* tetragonal B2AsSb [P-4m2], (100) in-plane biaxial strain of +1%: rev-vdW-DF2 strain energy per atom 2.782 meV per atom, mean in-plane normal stress in the tension-positive convention 2.776 GPa
* hexagonal AlTi2N [P6_3/mmc], (0001) biaxial strain, ε∥ = -3%, ε⊥ = 0: PET-MAD-S 1.6 (machine-learned potential) strain energy per atom 23.64 meV per atom, mean in-plane normal stress in the tension-positive convention -10.62 GPa
* trigonal ordered Mg0.5Zn0.5O [P3m1], (0001) biaxial strain, ε∥ = +2%, ε⊥ = 0: rigid-ion Morse (force field) strain energy per atom 8.866 meV per atom, mean in-plane normal stress in the tension-positive convention 5.718 GPa
* lead monoselenide, nanosheet, +1% in-plane uniaxial strain perpendicular to the shortest lattice vector, other dimensions fixed: rVV10 strain energy per atom 0.618 meV per atom, σ2D (uniaxial, tensile positive) 0.482 N/m
* O3-NaRhO2 [R-3m], +3% biaxial strain in the (0001) plane: PET-MAD-S 1.6 (machine-learned potential) strain energy per atom 14.85 meV per atom, mean in-plane normal stress in the tension-positive convention 7.344 GPa
* tetragonal Ga3Nb [I4/mmm], (001) in-plane biaxial strain of -0.75%: PET-OMat-S (machine-learned potential) strain energy per atom 1.748 meV per atom, mean in-plane normal stress in the tension-positive convention -2.307 GPa
* iridium, +1.2% strain applied along the [001] axis: GFN1-xTB (tight binding) strain energy per atom 2.190 meV per atom, stress along the uniaxial loading direction (positive for tension) 3.308 GPa
* BN [F-43m], +1.2% uniaxial strain along [110]: PET-OMat-S (machine-learned potential) strain energy per atom 1.944 meV per atom, stress along the uniaxial loading direction (positive for tension) 9.191 GPa